DFT results

r2SCAN with HSE06 band edges run on rhombohedral InGaO3 (R-3, rhombohedral), indium vacancy (VIn) (remark: further charges may be stable) finished: number of unpaired electrons (q = +2) = 1, number of unpaired electrons (q = +1) = 2, number of unpaired electrons (q = -2) = 1, number of unpaired electrons (q = -3) = 0.00
r2SCAN with HSE06 band edges run on orthorhombic TiSn7O16 (Immm, orthorhombic), titanium self-interstitial (Ti(i)) (remark: further charges may be stable) finished: number of unpaired electrons (q = +4) = 0.00, number of unpaired electrons (q = +3) = 1, number of unpaired electrons (q = +2) = 0.00
r2SCAN with HSE06 band edges run on hexagonal La3CoWO6S3 (P6_3/m, hexagonal), nitrogen incorporated on the oxygen sublattice (NO) (remark: further charges may be stable) finished: number of unpaired electrons (q = 0) = 1, number of unpaired electrons (q = -1) = 0.00
r2SCAN with HSE06 band edges run on triclinic Y4Zr3O12 (P-1, triclinic), cobalt incorporated on the zirconium sublattice (CoZr), 1a site at (0, 0, 0) finished: number of unpaired electrons (q = +2) = 3, number of unpaired electrons (q = -2) = 3, number of unpaired electrons (q = -3) = 2
r2SCAN+rVV10 with HSE06 band edges run on triclinic Te3SeO8 (P-1, triclinic), sulfur incorporated on the oxygen sublattice (SO), Wyck. 2i, x/a = 0.32, y/b = 0.36, z/c = 0.07 (remark: further charges may be stable) finished: number of unpaired electrons (q = +4) = 0.00, number of unpaired electrons (q = +3) = 1, number of unpaired electrons (q = 0) = 0.00, number of unpaired electrons (q = -2) = 0.00, number of unpaired electrons (q = -4) = 0.00
r2SCAN with HSE06 band edges run on orthorhombic Mg2ZnSeS2 (Cmc2_1, orthorhombic), nickel incorporated on the magnesium sublattice (NiMg) finished: number of unpaired electrons (q = +1) = 3, number of unpaired electrons (q = 0) = 2, number of unpaired electrons (q = -1) = 1
r2SCAN with HSE06 band edges run on monoclinic Sr2MgTeO6 (C2/m, monoclinic), antimony incorporated on the tellurium sublattice (SbTe) (remark: further charges may be stable) finished: number of unpaired electrons (q = 0) = 1, number of unpaired electrons (q = -1) = 0.00
r2SCAN with HSE06 band edges run on monoclinic Ga7BN8 (Cm, monoclinic), boron vacancy (VB) finished: number of unpaired electrons (q = -2) = 1, number of unpaired electrons (q = -3) = 0.00
r2SCAN with HSE06 band edges run on rhombohedral Y3ScO6 (R-3, rhombohedral), oxygen self-interstitial (O(i)) finished: number of unpaired electrons (q = +1) = 1, number of unpaired electrons (q = 0) = 0.00, number of unpaired electrons (q = -2) = 0.00
r2SCAN with HSE06 band edges run on triclinic Mg2B2O5, beryllium incorporated on the boron sublattice (BeB), Wyck. 2i, x/a = 0.16, y/b = 0.12, z/c = 0.83 (remark: further charges may be stable) finished: number of unpaired electrons (q = 0) = 1, number of unpaired electrons (q = -1) = 0.00
r2SCAN with HSE06 band edges run on monoclinic MgGeN2 (Cm, monoclinic), antisite germanium on the nitrogen sublattice (GeN), 2a site at (0.2, 0, 0.09) (remark: further charges may be stable) finished: number of unpaired electrons (q = +2) = 1, number of unpaired electrons (q = +1) = 0.00, number of unpaired electrons (q = 0) = 1, number of unpaired electrons (q = -1) = 0.00
r2SCAN with HSE06 band edges run on 27R-SiC, carbon vacancy (VC), 3a site at (0, 0, 0.25) finished: number of unpaired electrons (q = +2) = 0.00, number of unpaired electrons (q = +1) = 1, number of unpaired electrons (q = 0) = 0.00, number of unpaired electrons (q = -1) = 1, number of unpaired electrons (q = -2) = 0.00
r2SCAN+rVV10 with HSE06 band edges run on rhombohedral Ag3VSe3S (R3m, rhombohedral), selenium self-interstitial (Se(i)) finished: number of unpaired electrons (q = 0) = 0.00, number of unpaired electrons (q = -1) = 1
r2SCAN with HSE06 band edges run on monoclinic CaTa2O(P4O13)(P2O7) (C2/m, monoclinic), antisite tantalum on the calcium sublattice (TaCa) (remark: further charges may be stable) finished: number of unpaired electrons (q = +3) = 0.00, number of unpaired electrons (q = +2) = 1
r2SCAN+rVV10 with HSE06 band edges run on ilmenite-type TiSnO3 (R-3), interstitial Ti (remark: further charges may be stable) finished: number of unpaired electrons (q = +3) = 1, number of unpaired electrons (q = +2) = 2, number of unpaired electrons (q = +1) = 3
r2SCAN+rVV10 with HSE06 band edges run on orthorhombic Ba5Sb4 (Cmce, orthorhombic), carbon incorporated on the antimony sublattice (CSb), at (0, 0.11, 0.61), Wyckoff 8f finished: number of unpaired electrons (q = 0) = 1
r2SCAN with HSE06 band edges run on orthorhombic LiZn(CO3)(OH) (Pmn2_1, orthorhombic), lithium vacancy (VLi) (remark: further charges may be stable) finished: number of unpaired electrons (q = 0) = 1, number of unpaired electrons (q = -1) = 0.00
r2SCAN with HSE06 band edges run on orthorhombic CaSiN2 (Pbca, orthorhombic), silicon self-interstitial (Si(i)) finished: number of unpaired electrons (q = +4) = 0.00, number of unpaired electrons (q = +2) = 0.00, number of unpaired electrons (q = 0) = 0.00, number of unpaired electrons (q = -1) = 1, number of unpaired electrons (q = -2) = 0.00
r2SCAN with HSE06 band edges run on hexagonal Sr3GaN3 (P6_3/m, hexagonal), nitrogen self-interstitial (N(i)) finished: number of unpaired electrons (q = +2) = 1, number of unpaired electrons (q = 0) = 1
r2SCAN with HSE06 band edges run on triclinic Cs3LiTi7O16 (P1, triclinic), titanium vacancy (VTi), 1a site at (0.2, 0.1, 0.62) finished: number of unpaired electrons (q = +4) = 0.00, number of unpaired electrons (q = +3) = 1, number of unpaired electrons (q = +2) = 0.00, number of unpaired electrons (q = +1) = 1, number of unpaired electrons (q = 0) = 0.00, number of unpaired electrons (q = -1) = 1
r2SCAN with HSE06 band edges run on monoclinic V2Te2O9 (P2_1/c, monoclinic), carbon incorporated on the oxygen sublattice (C(O)), 4e Wyckoff site, (x, y, z) = (0.19, 0.64, 0.95) (remark: further charges may be stable) finished: number of unpaired electrons (q = +4) = 0.00, number of unpaired electrons (q = +3) = 1, number of unpaired electrons (q = +1) = 1, number of unpaired electrons (q = -2) = 0.00
r2SCAN with HSE06 band edges run on tetragonal MgBeSi2P4 (I-4, tetragonal), lithium incorporated on the magnesium sublattice (LiMg) (remark: further charges may be stable) finished: number of unpaired electrons (q = 0) = 1, number of unpaired electrons (q = -1) = 0.00
r2SCAN with HSE06 band edges run on cristobalite-like BPO4, boron self-interstitial (B(i)) finished: number of unpaired electrons (q = +3) = 0.00, number of unpaired electrons (q = +1) = 0.00, number of unpaired electrons (q = 0) = 1, number of unpaired electrons (q = -1) = 0.00, number of unpaired electrons (q = -2) = 1, number of unpaired electrons (q = -3) = 0.00
r2SCAN with HSE06 band edges run on rhombohedral ZnInGaO4 (R3m, rhombohedral), titanium interstitial (Ti(i)) (remark: further charges may be stable) finished: number of unpaired electrons (q = +4) = 0.00, number of unpaired electrons (q = +3) = 1
r2SCAN with HSE06 band edges run on rhombohedral Mg3WO6 (R-3, rhombohedral), oxygen vacancy (VO), at (0.02, 0.2, 0.4), Wyckoff 18f (remark: further charges may be stable) finished: number of unpaired electrons (q = +2) = 0.00, number of unpaired electrons (q = +1) = 1, number of unpaired electrons (q = 0) = 0.00
r2SCAN with HSE06 band edges run on HP2-SiS2, phosphorus incorporated on the silicon sublattice (PSi), 4e Wyckoff site, (x, y, z) = (0.2, 0.13, 0.66) finished: number of unpaired electrons (q = +1) = 0.00, number of unpaired electrons (q = 0) = 1, number of unpaired electrons (q = -1) = 0.00
r2SCAN with HSE06 band edges run on monoclinic ZnMo2O7 (P2_1, monoclinic), chlorine incorporated on the oxygen sublattice (ClO), 2a site at (0.25, 0.79, 0.41) finished: number of unpaired electrons (q = +1) = 0.00, number of unpaired electrons (q = 0) = 1
r2SCAN with HSE06 band edges run on orthorhombic SrVO2(SeO3)F (Pbca, orthorhombic), chlorine incorporated on the oxygen sublattice (Cl(O)), 8c (0.13, 0.61, 0.39) finished: number of unpaired electrons (q = +1) = 0.00, number of unpaired electrons (q = 0) = 1, number of unpaired electrons (q = -1) = 0.00
r2SCAN with HSE06 band edges run on Ca2Ti3O8 (C2/m), interstitial O (remark: further charges may be stable) finished: number of unpaired electrons (q = +3) = 1, number of unpaired electrons (q = +2) = 0.00, number of unpaired electrons (q = 0) = 0.00, number of unpaired electrons (q = -2) = 0.00
r2SCAN with HSE06 band edges run on orthorhombic PbUO2(SeO3)2 (Pmc2_1, orthorhombic), niobium incorporated on the uranium sublattice (NbU) (remark: further charges may be stable) finished: number of unpaired electrons (q = +2) = 1, number of unpaired electrons (q = 0) = 1, number of unpaired electrons (q = -1) = 0.00
r2SCAN with HSE06 band edges run on rhombohedral Sr3WO6 (R-3, rhombohedral), lithium incorporated on the strontium sublattice (LiSr) finished: number of unpaired electrons (q = +1) = 0.00, number of unpaired electrons (q = 0) = 1, number of unpaired electrons (q = -1) = 0.00
r2SCAN with HSE06 band edges run on monoclinic La2Si2O7 (C2/m, monoclinic), aluminum incorporated on the silicon sublattice (AlSi) finished: number of unpaired electrons (q = +1) = 0.00, number of unpaired electrons (q = 0) = 1, number of unpaired electrons (q = -1) = 0.00